First-principles data

Within r²SCAN with HSE06 band edges, a N substitutional on S (NS) in tetragonal AlCuGeS4 (I-4, tetragonal) is found to have a ZPL of the conduction-band-to-defect transition (initial charge state 0) of 1.80 eV, a relaxation energy E_rel (electron capture, initial charge 0) of 0.23 eV, an average phonon energy for electron capture in charge state 0 of 55 meV, a Huang–Rhys factor S (lower bound, electron capture, q = 0) of 4.1, a configuration-coordinate crossing-point barrier for electron capture by the 0 charge state of 2.74 eV and a PL peak position for radiative electron capture by the 0 charge state of 1.58 eV.

Within DFT (r2SCAN), Ca2ZrSi4O12 (P21/m) (at 300 K) is found to have a κ_L of 1.9 W m⁻¹ K⁻¹, an isotopically pure lattice thermal conductivity of 1.9 W m⁻¹ K⁻¹, a lattice thermal conductivity at a grain size of 100 nm of 1.7 W m⁻¹ K⁻¹, a lattice component of thermal diffusivity of 0.93 mm²/s, an isochoric heat capacity Cv of 2.07 MJ/(m³ K) and an anharmonic phonon line width in % of frequency (heat-capacity-weighted average) of 4.6.